DFT results

| Compound | Space group | Theory | Remark | Result |
|---|---|---|---|---|
| hexagonal Pt3Fe | P-6m2 | DFT (r2SCAN) | - | total spin moment per formula unit 3.85 μB |
| rhombohedral ReSrF6 | R-3 | optB88-vdW | other calculations of this phase find no net moment | magnetic moment 3.00 μB/formula unit |
| hexagonal PtFe | P-6m2 | DFT (LDA) | another spin order may be lower | net magnetic moment 3.10 μB/formula unit |
| rhombohedral Ni3Cu3Se8 | R-3m | DFT (r2SCAN) | - | total spin moment 1.70 μB/formula unit |
| AlPO4-34 | R-3 | r2SCAN+rVV10 | - | magnetic moment 0.00 μB per formula unit |
| cubic Ni3Zr3Sb4 | I-43d | r2SCAN+rVV10 | - | net magnetisation 0.00 μB per formula unit |
| tetragonal AlPdBaLi | P4/nmm | DFT-PBE | - | net magnetisation per formula unit 0.00 μ_B |
| Mn3Sn | P63/mmc | DFT-PBEsol | other calculations of this phase find no net moment | net magnetisation per formula unit 4.98 μ_B |
| MgNi6Si4 | R-3m | DFT (r2SCAN) | - | net magnetisation 0.00 μB per formula unit |
| Ti5NiN | Fd-3m | DFT (r2SCAN) | the magnetic order is undecided | total spin moment 0.00 μB per formula unit |
| orthorhombic Cu2Y2O5 | Pna21 | DFT (r2SCAN) | - | net magnetisation 0.00 μB per formula unit |
| V4O5F | C2 | r2SCAN+U | - | magnetic moment 0.00 μB/formula unit |
| double perovskite MoCoBa2O6 | - | DFT (LDA) | other calculations of this phase find no net moment | net magnetic moment 3.00 μB per formula unit |
| orthorhombic NdTeBr | Pmmn | DFT-PBE | 4f moments left out | magnetic moment per formula unit 0.00 μB |
| hexagonal Ni12Pr2Ge7 | P-6 | DFT (r2SCAN) | 4f moments left out | magnetic moment 0.00 μB per formula unit |
| trigonal VSn3S7Te | P3m1 | rVV10 | another spin order may be lower | total magnetic moment 1.19 μB/formula unit |
| tetragonal CuPt2H2 | I4/mmm | DFT (r2SCAN) | - | magnetic moment 0.00 μB/formula unit |
| tetragonal Ir2RbGe2 | I4/mmm | DFT (r2SCAN) | - | magnetic moment 0.00 μB per formula unit |
| hexagonal Pb3AgSc5 | P63/mcm | DFT (r2SCAN) | - | total magnetic moment per formula unit 2.01 μB |
| monoclinic VCr2InO8 | C2/m | PBE+U | another spin order may be lower | net magnetisation 2.00 μB per formula unit |
| hexagonal SnIn4AlMn6Zr | P-6m2 | DFT-PBEsol | another spin order may be lower | net magnetisation 12.74 μB per formula unit |
| rhombohedral Sn4As3 | R-3m | r2SCAN+rVV10 | - | magnetic moment per formula unit 0.00 μB |
| monoclinic WMnO4 | P2/c | PW91 | other calculations of this phase find no net moment | net magnetisation per formula unit 5.00 μ_B |
| chalcopyrite ZnSiP2 | I-42d | r2SCANh | - | magnetic moment 0.00 μB/formula unit |
| hexagonal YSF | P63mc | r2SCAN+D4 | - | magnetic moment per formula unit 0.00 μB |
| NiPt2AgAu | Cmmm | r2SCAN+rVV10 | - | net moment 0.00 μB/formula unit |
| tetragonal MoMnB2 | I-4m2 | DFT (LDA) | another spin order may be lower | magnetic moment per formula unit 1.64 μB |
| Ba4SrH4(CN2)3 | R-3m | HSEsol | - | total magnetic moment per formula unit 0.00 μB |
| Rb3Rh | Fm-3m | r2SCANh | - | total spin moment per formula unit 0.00 μB |
| tetragonal Zn2SrSb2 | I4/mmm | DFT (r2SCAN) | - | magnetic moment 0.00 μB/formula unit |
| tetragonal Sn2Mn | I4/mcm | DFT-PBE | doubtful; other calculations of this phase find no net moment | net magnetic moment 2.26 μB per formula unit |
| GeSiH2Cl6 | Pmn21 | PBE0 | - | magnetic moment per formula unit 0.00 μB |